| Crystal | Symmetry | System | Functional | Remark | Result |
|---|---|---|---|---|---|
| Li4Sc3PuS8 | R-3m | - | r2SCAN shifted to the HSE06 gap | - | refractive index at 589 nm (across c) 3.00; refractive index at 589 nm (along c) 2.44 |
| monoclinic MoKRbS₄ | P2₁/m, No. 11 | - | HSE06 | - | calculated band gap 2.35 eV |
| orthorhombic Al₄CoRhPt₂ | Cmmm, No. 65 | - | SG4 | - | volume 13.3 Å³ per atom |
| monoclinic Sn₄SiTe₆ | Cc, No. 9 | - | r2SCAN+rVV10 | - | energy above hull 125 meV/atom; cohesive energy 3.18 eV/atom; density 5.32 g/cm³; formation energy with spin-orbit coupling -0.107 eV/atom |
| monoclinic Y₁₅LuO₂₄ | C2, No. 5 | - | r²SCAN | signs depend on the cell's orientation | piezoelectric strain coefficient (d14) -0.1 pC/N; piezoelectric strain coefficient (d16) -0.1 pC/N; piezoelectric strain coefficient (d21) 0.0 pC/N; piezoelectric strain coefficient (d22) 0.0 pC/N; piezoelectric strain coefficient (d23) -0.1 pC/N; piezoelectric strain coefficient (d25) 0.0 pC/N |
| monoclinic Cd₂Si₂P₃Sb | C2, No. 5 | - | r²SCAN | - | electron effective mass 0.23 electron masses |
| monoclinic KPrSe₂O₈ | P2₁/c, No. 14 | - | r2SCAN shifted to the HSE06 gap | 4f levels left out | onset of direct absorption at 1 per μm 6.43 eV; calculated onset above band gap 0.56 eV; onset of direct absorption at 10 per μm 6.87 eV; direct absorption at 589 nm 0.00 per μm; efficiency of an ideal solar cell 0.5 μm thick by direct absorption 0.0 % |
| monoclinic WCrN₂ | Cm, No. 8 | - | CHGNet 0.3.0 (machine-learned potential) | - | volume 9.4 Å³ per atom |
| orthorhombic HgCd₃Se₂Te₂ | Amm2, No. 38 | - | GAM | - | onset of strong absorption (10 per μm) 1.832 eV; reflectance at 589 nm 30.38 %; refractive index at 589 nm 3.259; extinction coefficient at 589 nm 0.764; refractive index at 193 nm 1.680; extinction coefficient at 193 nm 2.135 |
| InGaBP3 | P3m1 | -3% uniaxial strain along [0001] | GGA-PBEsol | doubtful: the gap is so narrow that the bands may be crossed or inverted | calculated smallest direct gap 0.149 eV |
| trigonal PdCd₂K₃F₉ | P3̄m1, No. 164 | - | r²SCAN | - | hole mass (in the ab plane) 2.1 m_e |
| orthorhombic PdLi₂O₂ | Immm, No. 71 | Tm-on-Pd substitution, in the growth environment that most promotes this defect | r2SCAN with HSE06 band edges | further charges may be stable | formation energy with Fermi level at valence band top (charge 0) 2.65 eV |